First-principles data

crystal  space group  system  method  remark  result
Ni8Al  I4/mmm  -  HISS  -  density of states within about 0.2 eV of the Fermi level 0.195 states/eV per atom; spin polarisation near the Fermi level 1.45 %; largest spin moment on one atom 0.769 μB
Y2Co4AlGa3  Amm2  -  r²SCAN  -  density of states within about 0.2 eV of the Fermi level 0.558 states/eV per atom
La3Pb7  Cmmm  -  r²SCAN  -  density of states within about 0.2 eV of the Fermi level 0.458 states/eV per atom; shear modulus (Hill average) 26.01 GPa; Young's modulus (Hill average) 66.56 GPa; Poisson's ratio (Hill average) 0.279; longitudinal speed of sound in a polycrystal 2.923 km/s; transverse speed of sound in a polycrystal 1.617 km/s
ScNiSn  P-62m  (10-10) slab, 6.2 Å slab  BEEF-vdW  -  density of states within about 0.2 eV of the Fermi level 0.739 states/eV per atom
YPt2Zn3  Imm2  -  r²SCAN  -  density of states within about 0.2 eV of the Fermi level 0.338 states/eV per atom; Drude plasma energy (mean over directions) 4.036 eV; resistivity times mean free path, ρλ (mean over directions) 18.47 10⁻¹⁶ Ω m²
Ni4S  -  (001) film, slab thickness of about 10 Å  WC  -  density of states within about 0.2 eV of the Fermi level 1.222 states/eV per atom
MoPt2-type VPt2  -  (010) plane strained biaxially by -2.25%  r2SCAN+SOC  -  density of states within about 0.2 eV of the Fermi level 0.634 states/eV per atom; mean Fermi velocity 4.953 10⁵ m/s; energy relative to the unstrained cell 16.21 meV/atom; mean in-plane stress, positive in tension -8.393 GPa
Hf2Zr3N4  P-3m1  at a pressure of 6 GPa  r²SCAN  doubtful  density of states within about 0.2 eV of the Fermi level 0.375 states/eV per atom
Mg6ZnGa  I4/mmm  -  OFR2  -  density of states within about 0.2 eV of the Fermi level 0.365 states/eV per atom
Ti2CoIn  F-43m  -  PBEsol+SOC  -  density of states within about 0.2 eV of the Fermi level 0.860 states/eV per atom; largest spin moment on one atom 1.111 μB; largest orbital moment on one atom, in size 0.035 μB
MgCu4Sn  F-43m  +2% biaxial strain in the (001) plane  HSEsol  -  density of states within about 0.2 eV of the Fermi level 0.121 states/eV per atom; energy relative to the unstrained cell 6.199 meV/atom; mean in-plane stress, positive in tension 3.392 GPa
PtNi2Pb  I-4m2  at the lattice parameters of PtNi2Ga  PBEsol  -  density of states within about 0.2 eV of the Fermi level 0.460 states/eV per atom; mean Fermi velocity 5.455 10⁵ m/s; largest spin moment on one atom 0.000 μB